1. rhombohedral Co3TeO8 in #166: r2SCAN+U+rVV10 net magnetic moment μ 0.08 Bohr magnetons per atom
2. monoclinic Li4Ni3Ti5O16 in #4: r2SCAN+U (remark: the magnetic order is undecided) net magnetic moment μ 0.14 Bohr magnetons per atom
3. SrTl4Te in Cmcm: PBEsol net magnetic moment μ 0.00 Bohr magnetons per atom
4. trigonal Rb2Au5In8 in #164: r2SCAN net magnetic moment μ 0.00 Bohr magnetons per atom
5. Ni5H4 in R-3m: r2SCAN net magnetic moment μ 0.00 Bohr magnetons per atom
6. triclinic K4MgS3 in #2: r2SCAN+rVV10 net magnetic moment μ 0.00 Bohr magnetons per atom
7. triclinic C17H14BrMnN2O4S in #2: r2SCAN+rVV10 net magnetic moment μ 0.00 Bohr magnetons per atom
8. cubic MnZn12 in #204, keeping the MnAl12 lattice: r2SCAN net magnetic moment μ 0.28 Bohr magnetons per atom